Computed values

Within PET-OMat-S (machine-learned potential), rhombohedral ordered Cd0.5Zn0.5S0.5Se0.5 (R3m, #160) is found to have a conventional cell volume (hexagonal axes) of 298.2 Å³ and a number of atoms in the cell of 12.
CaSn2S3 (I4/mmm) was studied in AM05, where its volume of the unit cell (12 atoms) equals 287.5 Å³ and its volume per atom equals 23.96 Å³.
tetragonal Ba2SrAg3Bi4 (P-4m2, #115) was studied in r2SCAN+rVV10, where its unit cell volume (Z = 1) equals 316.8 Å³.
Within Tersoff (force field), cubic zinc oxide (F-43m, #216) is found to have a volume of the unit cell (8 atoms) of 94.33 Å³ and a volume per atom of 11.79 Å³.
tetragonal Ge3C (P-4m2, #115) was studied in PBEsol, where its volume of the unit cell equals 67.30 Å³ and its number of formula units Z equals 1.
Within r2SCAN+rVV10, omeiite (OsAs2) is found to have a cell volume V (6 atoms) of 101.5 Å³ and a volume per atom of 16.91 Å³.
monoclinic Ta2Te3 (C2/m, #12) was studied in vdW-DF3-opt2, where its cell volume V equals 521.0 Å³ and its number of formula units Z equals 4.
MnRhNiGa (Pmmm) was studied in LDA, where its unit-cell volume equals 49.05 Å³, its number of formula units Z equals 1 and its volume per atom equals 12.26 Å³.
trigonal Ba2Sc10Mg6Zr14SiC19 (P-3m1, #164) was studied in r2SCAN, where its volume of the conventional unit cell equals 895.4 Å³, its number of formula units Z equals 1 and its volume per atom equals 17.22 Å³.
cubic TiTa2Mo (F-43m, #216) was studied in r2SCAN, where its volume of the conventional unit cell equals 271.3 Å³ and its number of formula units Z equals 4.
BiCuS2 (Pnma) was studied in rev-vdW-DF2, where its unit cell volume (16 atoms) equals 352.2 Å³ and its volume per atom equals 22.01 Å³.
Within PET-OMAD-S (machine-learned potential), KAg4In6 (P-6m2) is found to have a volume of the conventional unit cell (11 atoms) of 254.4 Å³.
Within PBEsol, trigonal In3Al3P2Sb4 (P3m1, #156) is found to have a unit cell volume (Z = 1) of 344.0 Å³.
Within r2SCAN, trigonal Zr3Ta3Al2C4 (P3m1, #156) is found to have a unit cell volume (Z = 1) of 174.3 Å³ and a volume per atom of 14.53 Å³.
MnFe2Si (Fm-3m) was studied in BEEF-vdW, where its volume of the conventional unit cell (Z = 4) equals 174.8 Å³.
orthorhombic ZnAlPO (Pca2_1, #29) was studied in r2SCAN, where its unit cell volume equals 248.3 Å³ and its number of formula units Z equals 4.
trigonal Ga2NAs (P3m1, #156) was studied in PET-MAD-S 1.6 (machine-learned potential), where its volume of the unit cell (Z = 2) equals 132.9 Å³.
monoclinic YBiWO6 (C2/m, #12) was studied in HSE06, where its unit cell volume (36 atoms) equals 484.2 Å³.
Within optB88-vdW, trigonal TaMo2S3Se3 (P3m1, #156) is found to have a conventional cell volume (9 atoms) of 182.0 Å³.
hexagonal LiBaSb (P6_3/mmc, #194) was studied in PBE, where its volume of the unit cell equals 192.7 Å³ and its number of formula units Z equals 2.
tetragonal Cr12FeSi26 (I4/m, #87) was studied in r2SCAN, where its cell volume (Z = 2) equals 906.4 Å³ and its volume per atom equals 11.62 Å³.
Within vdW-DF2, AlB2-type terbium diboride is found to have a cell volume of 38.46 Å³, a number of formula units Z of 1 and a volume per atom of 12.82 Å³.
Within r2SCAN, trigonal ordered Hf0.5Ti0.5As (P-3m1, #164) is found to have a volume of the unit cell of 148.5 Å³ and a number of atoms in the cell of 8.
hexagonal GaBS2 (P-6m2, #187) was studied in rev-vdW-DF2, where its cell volume V equals 138.1 Å³ and its number of atoms in the cell equals 8.